* Co3FeNi3 [I4mm]: EAM (force field) elastic tensor component C44 110.3 GPa, Hill-averaged Poisson ratio 0.325, polycrystalline P-wave velocity 5.430 km s⁻¹, polycrystalline transverse sound velocity 2.763 km s⁻¹, θD^el 413.2 K
* AlCe3MnS7 [P6_3]: r²SCAN E_hull 0.0 meV atom⁻¹, atomization energy per atom 5.28 eV per atom, theoretical density 4.47 g/cm³
* K2Ge(IO3)6 [R-3], Ga on Ge's site: r2SCAN with HSE06 band edges zero-phonon line (ZPL) for electron capture at q = 0 3.65 eV, Franck–Condon relaxation energy on electron trapping by the 0 charge state 1.53 eV, average phonon energy ⟨ħω⟩ for electron trapping at a defect of charge 0 46 meV, HR factor S, lower limit (e⁻ capture, charge state 0) 33.4, classical barrier for electron capture by multiphonon emission at a center of charge 0 0.74 eV, vertical emission energy for radiative electron capture by the 0 state 2.12 eV
* Y6Cu2C [P21/c]: r²SCAN average volume per atom 25 Å^3/atom
* Bi2Hf3 [R-3m]: r2SCAN+rVV10 formation energy per atom -0.2 eV per atom
* MnS7Sb4 [C2/m]: r2SCAN+rVV10 absolute local spin moment on Mn including SOC 4.25 Bohr magnetons
* calcium metaphosphate [Cc], Mg-for-Ca substitution, 4a site at (-0.0, 0.43, 0.51): r2SCAN with HSE06 band edges zero-phonon line (ZPL) for electron capture at q = +1 6.32 eV, Franck–Condon relaxation energy on electron trapping by the +1 charge state 1.75 eV, average phonon energy ⟨ħω⟩ for electron trapping at a defect of charge +1 76 meV, classical barrier for electron capture by multiphonon emission at a center of charge +1 2.99 eV, vertical emission energy for radiative electron capture by the +1 state 4.57 eV, free-to-bound emission linewidth at 300 K (electron capture in charge state +1) 0.91 eV
* Be4MgS2Se3 [Imm2]: r²SCAN computed direct band gap 3.051 eV
* CCo3Pd3 [P31m]: r²SCAN (remark: the magnetic order is undecided) net magnetization 0.8 Bohr magnetons per atom
* Sr3Ga2(SeO3)6 [R-3c]: r²SCAN Se–O nearest-neighbor distance 1.66 Å, Ga–O nearest-neighbor distance 1.98 Å, Sr–O nearest-neighbor distance 2.58 Å
* O4SiSn [P6_3mc]: MACE-MPA-0 (machine-learned potential) maximum zone-centre vibrational frequency of the computational cell 1084 cm-1
* O12Ru2Yb5 [C2/m]: r²SCAN computed minimum direct energy gap 0.47 eV, computed Eg^SOC 0.41 eV
* Nb3MoW2Ru3Ni3 [P-1]: SevenNet-l3i5 (machine-learned potential) (remark: doubtful: it relaxed to a cell whose proportions differ from the given one's by over 8%) formation energy per atom -0.1 eV per atom
* Ba5Br2O9Ru2 [P6_3/mmc]: r²SCAN hole effective mass in the ab plane 7.2 m0
* P63/mmc Co(0001) on Pnnm CaCl2(010): r2SCAN+rVV10 (remark: this method failed a lab check: work of separation) work of separation W_sep 0.625 J/m2
* B12BrH12K3 [R-3m]: r²SCAN average volume per atom 11 Å^3/atom
* Ag2I8Np [C2/m]: r2SCAN+rVV10 shifted to the HSE06 gap computed excess of the optical onset over the energy gap 0.08 eV, lowest photon energy with direct absorption coefficient α_dir ≥ 10 μm⁻¹ 2.54 eV, direct absorption coefficient at 589 nm 5.2 per μm, ideal PCE at 0.5 μm absorber thickness (direct transitions only) 24.6 %
* B3N2 [I-43d]: r²SCAN computed Kane energy EP of the lowest direct interband transition 0.18 eV
* Cu2ZnSnSe4 [I-42m], +6.75% shear strain between [110] and [001]: PET-OMat-S (machine-learned potential) strain energy per atom 11.33 meV atom⁻¹, σ_shear 2.236 GPa
* Nb7V [I4/mmm]: r²SCAN average volume per atom 18 Å^3/atom
* bismuth triiodide [P-31m], I self-interstitial, Δμ from equilibrium with the host's decomposition products: r2SCAN+rVV10 with HSE06 band edges formation energy at the VBM for charge state +1 0.55 eV, formation energy at the VBM for charge state 0 2.21 eV, formation energy at the VBM for charge state -1 3.65 eV
* SiY2 [I4/mcm]: optB86b-vdW (remark: doubtful: it includes the strain energy of another functional's geometry) formation energy per atom -0.5 eV per atom
* WC-type ruthenium monoboride, Sb-for-Ru substitution, 1 of 18 replaced: HSE06 DOS within ~0.4 eV of EF 0.206 states/eV per atom
* interface of Al0.5Ga0.5N with GaN (substrate: GaN(10−10)): HSE06+SOC (remark: this method failed a lab check: barrier for holes) ΔEv (first layer relative to the second layer) -0.253 eV